Calculations on G-lanthanum pyrosilicate in P2<sub>1</sub>/c, no. 14 (temperature: 300) with Boltzmann equation in the hybrid HSE06 yield an average κ<sub>L</sub> at room temperature (HSE06, BTE) of 1.44 W/mK, a lattice thermal conductivity along the least conductive direction at room temperature (BTE, HSE06) of 1.38 W/mK, a lattice thermal conductivity anisotropy ratio κ<sub>max</sub>/κ<sub>min</sub> at room temperature (BTE, HSE06) of 1.09, a mean ratio of phonon linewidth to phonon frequency at room temperature from the Boltzmann equation with HSE06 force constants of 3.02 % and a proportion of lattice thermal conductivity due to interband phonon tunnelling at room temperature (Boltzmann transport, HSE06) of 32.12 %.
Calculations on wurtsalt ZnZrN<sub>2</sub> in P3m1, no. 156 (temperature: 300) with Boltzmann equation in the hybrid HSE06 yield an average κ<sub>L</sub> at room temperature (HSE06, BTE) of 9.25 W/mK, a lattice thermal conductivity along the least conductive direction at room temperature (BTE, HSE06) of 8.90 W/mK, a lattice thermal conductivity anisotropy ratio κ<sub>max</sub>/κ<sub>min</sub> at room temperature (BTE, HSE06) of 1.06, a mean ratio of phonon linewidth to phonon frequency at room temperature from the Boltzmann equation with HSE06 force constants of 3.00 % and a proportion of lattice thermal conductivity due to interband phonon tunnelling at room temperature (Boltzmann transport, HSE06) of 2.00 %.
With Boltzmann equation in the hybrid HSE06+D3, we obtain for the zirconium tin selenide ZrSnSe<sub>4</sub> in Imm2, no. 44 (temperature: 300) an average κ<sub>L</sub> at room temperature (HSE06, BTE) of 3.71 W/mK, a lattice thermal conductivity along the least conductive direction at room temperature (BTE, HSE06) of 1.28 W/mK, a lattice thermal conductivity anisotropy ratio κ<sub>max</sub>/κ<sub>min</sub> at room temperature (BTE, HSE06) of 4.53, a mean ratio of phonon linewidth to phonon frequency at room temperature from the Boltzmann equation with HSE06 force constants of 2.40 % and a proportion of lattice thermal conductivity due to interband phonon tunnelling at room temperature (Boltzmann transport, HSE06) of 2.00 %.
With Boltzmann equation in the hybrid HSE06, we obtain for the palladium silver sulfide Pd<sub>6</sub>Ag<sub>2</sub>S in Fm-3m, no. 225 (temperature: 300) (remark: without scattering by electrons; metallic, and in good metals electrons carry most of the heat; the lattice part leaves out scattering by electrons, so may be too high) an average κ<sub>L</sub> at room temperature (HSE06, BTE) of 2.05 W/mK, a lattice thermal conductivity along the least conductive direction at room temperature (BTE, HSE06) of 2.05 W/mK and a lattice thermal conductivity anisotropy ratio κ<sub>max</sub>/κ<sub>min</sub> at room temperature (BTE, HSE06) of 1.00.
Calculations on Mn2Ge3O8 in C2/m (temperature: 300) with Boltzmann equation in the hybrid HSE06 (remark: without scattering by spins) yield an average κ<sub>L</sub> at room temperature (HSE06, BTE) of 10.75 W/mK, a lattice thermal conductivity along the least conductive direction at room temperature (BTE, HSE06) of 8.04 W/mK and a lattice thermal conductivity anisotropy ratio κ<sub>max</sub>/κ<sub>min</sub> at room temperature (BTE, HSE06) of 1.68.